DFT results

r2SCAN meta-GGA gives rhombohedral La3Ni7Cu2 [R-3m, No. 166] an occupation n_5d per La atom of 2.6, a La 5d-band center vs. EF (occupied states) of -2.84 eV, an occupation n_4f per La atom of 0.3, a La 4f-band center vs. EF (occupied states) of -1.95 eV, an occupation n_3d per Ni atom of 8.9 and a Ni 3d-band center vs. EF (occupied states) of -1.81 eV.
r2SCAN meta-GGA predicts that cubic TiW2Cr [F-43m, No. 216] has a Fermi-level density of states of 0.88 per eV per atom.
r2SCAN-L predicts that hexagonal Hf2GaN [P6_3/mmc, No. 194] has an electronic density of states near the Fermi level (within about 0.2 eV) of 0.303 states/eV per atom.
r2SCAN meta-GGA predicts that a (111)-oriented surface of cubic MnCoRhGa [F-43m, No. 216] (terminated by half a layer of Co over Ga) has a work function φ of 4.33 eV.